[GGA-PBEsol] Ta2Nb2Fe (I4/mmm) (remark: doubtful: it relaxed to a cell whose proportions differ from the given one's by over 8%): near-Fermi-level density of states (DOS, window half-width ≈ 0.4 eV) = 0.821 states/eV per atom, DOS spin polarization near E_F = 4.88 %, maximum spin magnetic moment on a single atom = 0.873 μ_B
[TPSS] trigonal VTi3S4Te4 (P3m1): near-Fermi-level density of states (DOS, window half-width ≈ 0.4 eV) = 0.572 states/eV per atom, DOS spin polarization near E_F = 8.60 %, maximum spin magnetic moment on a single atom = 0.947 μ_B
[vdW-DF3-opt1] A15 Nb3Te: near-Fermi-level density of states (DOS, window half-width ≈ 0.4 eV) = 0.542 states/eV per atom
[GGA-PBEsol] Zr2Ti2GeSi (P4mm): near-Fermi-level density of states (DOS, window half-width ≈ 0.4 eV) = 0.823 states/eV per atom
[DFT-LDA] orthorhombic Fe11Si (Cmmm): near-Fermi-level density of states (DOS, window half-width ≈ 0.4 eV) = 0.999 states/eV per atom, DOS spin polarization near E_F = 19.81 %, maximum spin magnetic moment on a single atom = 2.233 μ_B
[r²SCAN] trigonal Ca3Cu2Zn2Sb4 (P-3m1), Li incorporated on the Zn sublattice, on 1 of 6 sublattice sites: near-Fermi-level density of states (DOS, window half-width ≈ 0.4 eV) = 0.140 states/eV per atom
[r²SCAN+rVV10] monoclinic TiCoPt2Al2 (Pm): near-Fermi-level density of states (DOS, window half-width ≈ 0.4 eV) = 0.654 states/eV per atom
[HSE] tetragonal Cs2HgF5 (P4/mmm), In incorporated on the Hg sublattice, on 1 of 4 sublattice sites: near-Fermi-level density of states (DOS, window half-width ≈ 0.4 eV) = 0.270 states/eV per atom